With r²SCAN+rVV10, we obtain for rhombohedral LaAlO3(10-14) with a cubic LaMg(110) overlayer (remark: this method failed a lab check: work of separation) a work of separation W_sep of 2.38 J/m^2.
With DFT (r2SCAN), we obtain for Al3Ag4MgSr2 [P-4m2] a ħω_p of 5.09 eV, an rms electron group velocity at E_F of 6.33 ×10⁵ m/s, a product of electrical resistivity ρ and carrier mean free path λ of 12.9 ×10⁻¹⁶ Ω m², a minimum plasma frequency of 4.61 eV, an ω_p,max of 5.32 eV and a resistivity × MFP along the best axis of 11.3 ×10⁻¹⁶ Ω m².
Calculations on indium(II) telluride [R-3m] with hybrid DFT (HSE06) yield a calculated 1L band gap of 2.23 eV.
With DFT (r2SCAN), we obtain for NiRhSe6 [P-1] an elastic constant C24 of -0.4 GPa, an elastic constant C25 of -4.6 GPa, an elastic constant C26 of -9.2 GPa, an elastic constant C34 of -10.6 GPa, an elastic constant C35 of -17.8 GPa and an elastic constant C36 of -1.9 GPa.
With DFT (PBEsol), we obtain for AuNa4IBrCl [P2/m] a softest optical mode frequency at q = 0 (negative if unstable) of 30.57 1/cm, an average ε_∞ of 3.783 and a directionally averaged long-wavelength refractive index of 1.945.
With DFT (r2SCAN), we obtain for RhHg7Ag16Si8O32 [Cmm2] a volume per atom of 14.1 Å³/atom.
With r²SCAN+U, we obtain for CsNpP2O8 [P-3] a per-atom electron population of the occupied Cs(5p) states of 6.0, a VBM-referenced center of mass of the occupied Cs 5p partial DOS of -5.45 eV, a per-atom electron population of the occupied Np(6d) states of 1.5, a VBM-referenced center of mass of the occupied Np 6d partial DOS of -4.40 eV, a per-atom electron population of the occupied Np(5f) states of 3.5 and a VBM-referenced center of mass of the occupied Np 5f partial DOS of -1.42 eV.
Calculations on PbAs2O6 [P-31m] (at 600 K) with DFT (r2SCAN) yield a κ-weighted median phonon group velocity for transport along the most conductive direction of 2.5 km s⁻¹ and a median lifetime of the phonons responsible for heat conduction along the easiest heat-flow direction of 1.3 ps.
Calculations on PtIr3Nb4 [P2/m] with DFT (r2SCAN) yield a d_NN(Nb–Ir) of 2.77 Å, a nearest-neighbour spacing d(Nb–Nb) of 2.79 Å and a d_NN(Nb–Pt) of 2.81 Å.
Calculations on Bi(Pd)[0] in BiPd6O8 [Fm-3m] (30-atom cell) with HSE12s yield an electronic DOS in a window of about ±0.4 eV centered on the Fermi energy of 0.165 states/eV per atom.
Calculations on AlCu2Ta [P4/mmm] with DFT (r2SCAN) yield a softest optical mode frequency at q = 0 (negative if unstable) of 134.9 1/cm.
Calculations on Bi2Mg2Ba [P-3m1] (at 300 K) with r²SCAN+rVV10 yield a lattice thermal conductivity along the a axis within a single 100 nm grain of 4.7 W m⁻¹ K⁻¹, a b-axis κ_ph within one 100 nm crystallite of 4.7 W m⁻¹ K⁻¹ and a c-axis lattice thermal conductivity of a single 100 nm grain of 4.4 W m⁻¹ K⁻¹.
Calculations on F on O's site in BaSi2O5 [Pnma] (site 8d at 0.09 0.04 0.76, in the growth that favours it most) with r²SCAN with HSE06 band edges yield a defect formation energy ΔH_D,q (q = +1, E_F = E_V) of -3.38 eV, a defect formation energy ΔH_D,q (q = 0, E_F = E_V) of 2.25 eV and a defect formation energy ΔH_D,q (q = -1, E_F = E_V) of 6.71 eV.
With DFT (PBEsol), we obtain for HfAsBi [P4/nmm] a volume per atom of 23.2 Å³/atom.
With DFT (r2SCAN), we obtain for Ni2Hf6N [C2/m] an Im ε_inter at ħω = 3 eV of 12 and an Im ε_inter at ħω = 5 eV of 8.1.
Calculations on In2ZnAg [R-3m] (-2.4% biaxial strain in the (0001) plane) with hybrid DFT (HSE06) yield an energy relative to the unstrained structure of 9.852 meV per atom and an average in-plane normal stress (+ tensile, − compressive) of -3.212 GPa.
Calculations on RhCaGe [P2_1/c] with DFT (r2SCAN) yield an optical absorption per unit volume of a small spherical particle in water between 400 and 700 nm of 18 μm²/μm³ and an optical absorption per unit volume of a small spherical particle in water between 700 and 1350 nm of 6.4 μm²/μm³.
With r²SCAN+rVV10, we obtain for Cd2Ba2Sb3 [C2/m] a B/G of 1.66, a speed of longitudinal sound waves of 3.41 km s⁻¹, a transverse wave speed c_T of 1.97 km s⁻¹, an average acoustic velocity of 2.19 km s⁻¹, a Debye temperature (Θ_D) of 202 K and a minimum lattice contribution to the thermal conductivity of 0.39 W m⁻¹ K⁻¹.
Calculations on ordered Hf0.75Zr0.25Nb2 [R3m] with DFT (r2SCAN) yield a magnetization of 0.066 T and a spin polarization of the density of states at the Fermi level of -13 %.
With DFT (r2SCAN), we obtain for Sc4As3S [Cmmm] a r.m.s. amplitude of vibration of scandium parallel to the a axis at 298 K of 0.082 Å, an rms displacement of Sc along the b axis at 298 K of 0.079 Å, a root-mean-square displacement of scandium along the c axis at 298 K of 0.082 Å, a r.m.s. amplitude of vibration of arsenic parallel to the a axis at 298 K of 0.072 Å, an rms displacement of As along the b axis at 298 K of 0.070 Å and a root-mean-square displacement of arsenic along the c axis at 298 K of 0.072 Å.
Calculations on electron carriers in BeHg3S4 [I-42m] with HSE06 + SOC yield a (PF/τ)_max (300 K) of 1.5 ×10¹⁰ W/(m K² s), a (PF/τ)_max (600 K) of 4.1 ×10¹⁰ W/(m K² s) and a (PF/τ)_max (900 K) of 7.3 ×10¹⁰ W/(m K² s).
With BLYP, we obtain for InNb3 [Pm-3n] an electronic DOS in a window of about ±0.2 eV centered on the Fermi energy of 1.690 states/eV per atom.
With revTPSS, we obtain for NaB3O5 [P21/c] an E_f of -2.38 eV/atom. When NaB3O5 (P21/c) is measured, the formation enthalpy is -2299.1 kJ/mol (monoclinic, 298 K).
Calculations on V2P2O7 [C2/m] with r²SCAN+U yield an energy separation to the next valence band of the same spin of 0.00 eV.